| Compound | Symmetry | Theory | Compression modulus [GPa] |
|---|---|---|---|
| Pt3Ca2 | Cmce | r²SCAN | 101 |